Calculated properties

Ag3 Bi1 Cd2 O6 in C2/m / r2SCAN / bulk elastic modulus: 103 GPa
Hf2 Ir3 Mg2 in R-3m / r2SCAN / intraband plasma frequency: 4.13 eV / square root of the mean-square Fermi velocity: 4.86 ×10⁵ m/s / ρ0λ product: 15.0 ×10⁻¹⁶ Ω m² / minimum plasma frequency: 3.26 eV / maximum Drude plasma frequency: 4.51 eV / ρλ along the most favorable axis: 13.0 ×10⁻¹⁶ Ω m²
ordered Sn0.5Ge0.5Se in P2_1/c, two-dimensional (2D) nanosheet, N = 2 layers / rVV10 / calculated VBM–CBM gap: 1.01 eV
F6 Sn1 Ti1 in C2/m / r2SCAN / mh* (3° from c): 0.84 m0 / hole eff. mass (b direction): 0.90 m0 / hole effective mass at 3° from the a* axis: 1.1 m0
hexagonal Mg2Ni / PBEsol+DMFT at 600 K with a fixed double counting, paramagnetic / band gap of the paramagnetic state from DMFT: 0.0 eV / correlation-induced mass enhancement calculated with DMFT: 1.13 / linear specific-heat coefficient γ (DMFT, per f.u.): 3.6 mJ/(mol K²) / highest DMFT-calculated instantaneous local moment along the quantization axis: 0.85 μB / largest long-time local moment (z component, paramagnetic DMFT): 0.04 μB
Ac1 Br2 H1 O1 in P2_1/m / r2SCAN+rVV10 / shortest O–H distance: 0.97 Å / shortest H–Br distance: 2.37 Å / shortest Ac–O distance: 2.42 Å / shortest O–Br distance: 3.21 Å
K3 O12 U4 in R-3m / r2SCAN+U shifted to the HSE06 gap / E_onset (direct absorption, α = 1/μm): 4.49 eV / calculated energy difference ΔE (absorption onset minus band gap): 1.58 eV / E_onset (direct absorption, α = 10/μm): 4.62 eV / direct optical absorption coefficient α at λ = 589 nm: 0.00 per μm / ideal solar cell efficiency for a 0.5 μm thick absorber with direct absorption only: 0.4 %
C5H6O2 in P21/c, at 1.5 GPa / PET-OMAD-S+D3(BJ) (machine-learned potential) / lowest ω_opt(Γ) (< 0 if imaginary): 49.51 1/cm
Se5 Zr1 in Cmcm, neutral Zr vacancy, Zr-rich / r2SCAN+rVV10 (remark: Another defect let the crystal relax to a form that is 6 meV per atom lower, so the crystal is unstable at 0 K, and these numbers are for the undistorted form) / unrelaxed formation energy E_f: 8.13 eV
B2 La3 in P4/mbm, spin-restricted / r2SCAN / mass density: 6.00 g/cc / cohesive energy: 5.13 eV/atom / DOS at the Fermi level: 0.70 per eV per atom
Cu1 Hf2 La1 N4 in Cmcm, La-on-Hf antisite defect, host decomposition products as atomic reservoirs / r2SCAN with HSE06 band edges / formation energy with the Fermi level at midgap: 1.21 eV
RbLiCdS2 in I-4m2 / r2SCAN+rVV10 / formation energy relative to the convex hull: 0.0 meV atom⁻¹ / cohesive energy: 3.23 eV/atom / mass density: 3.76 g/cc
C3 Ni3 W4 Y2 in C2/c / r2SCAN / density of states at the Fermi level with spin-orbit coupling: 0.59 per eV per atom / atomization energy per atom with SOC: 6.45 eV/atom
Dy1 Gd1 O4 Rb2 in P-3m1 / r2SCAN / electron density-of-states effective mass: 1.5 m0 / NC (300 K): 4.6e+19 cm^-3 / gap to the next-higher conduction band in the same spin channel: 0.06 eV / hole effective mass: 4.1 m0 / density of states effective mass of holes: 6.9 m0 / valence band effective density of states Nv at 300 K: 4.6e+20 cm^-3
Al2 Mg1 S2 Se2 in R-3m, temp. 600 K / r2SCAN+rVV10 / a-axis phonon thermal conductivity κph: 10 W/(m K) / κph ∥ b: 10 W/(m K) / κL,c: 1.2 W/(m K)
Ge2 Si2 Sr3 in C2/m / r2SCAN / shortest Ge–Si distance: 2.41 Å / shortest Sr–Si distance: 3.11 Å